SevenNet-l3i5 (machine-learned potential) predicts that β-CuCNS [P6₃mc] (+2.25% shear, axes [0001] and [112̄0]) has a strain energy of 0.191 meV/atom and a shear component of the stress tensor of 0.157 GPa.
r²SCAN+rVV10 gives R3̄c Ba₃W₂O₉ (112̄3) on a Fm3̄m K₂Se (110) substrate an ideal work of separation of 0.57 J m-2, a shortest interatomic distance across the interface of 2.58 Å and an interfacial dipole of 0.50 eV.